{"formula": "Nd5AlTe4", "sg": "I4/m", "xc": "r²SCAN+rVV10", "volume of the unit cell [Å³]": 631.0, "number of formula units Z": 2}